According to PET-OMAD-S (machine-learned potential), Mg₃Pd₂Sc₃Si (P-62m, no. 189) (remark: doubtful: it relaxed to a cell whose proportions differ from the given one's by over 8%) has a unit cell volume (Z = 1) of 169.8 Å³ and a volume per atom of 18.87 Å³.

At the r²SCAN+rVV10 level, lanthanum aluminum oxide (Imma, no. 74) shows a cell volume V of 216.5 Å³ and a number of formula units Z of 4.

According to DFT-HSE06, Co₂WB₄ (Immm, no. 71) has a unit-cell volume of 112.2 Å³ and a number of formula units Z of 2.

According to DFT-PBEsol, NbSnSrNaO₆ (F-43m, no. 216) has a unit cell volume of 513.8 Å³ and a number of formula units Z of 4.